Computed values

| formula | symmetry | method | result |
|---|---|---|---|
| orthorhombic SnCo5Y12 | Immm, #71 | r²SCAN | distance between nearest cobalt atoms 2.16 Å; shortest Y–Co bond length 2.75 Å; shortest Y–Sn bond length 3.41 Å |
| TiV4Fe | C2/m | r²SCAN | distance between nearest vanadium atoms 2.51 Å; shortest V–Fe bond length 2.52 Å; shortest Ti–Fe bond length 2.62 Å |
| tetragonal ordered SrAu2Sn0.5Ge1.5 | P-4m2, #115 | r²SCAN | shortest Au–Ge bond length 2.52 Å; shortest Au–Sn bond length 2.76 Å; shortest Sr–Ge bond length 3.43 Å |
| rhombohedral AlPd4Mg2La | R-3m, #166 | r²SCAN | shortest Pd–Al bond length 2.53 Å; shortest Mg–Pd bond length 2.63 Å; shortest La–Pd bond length 3.16 Å |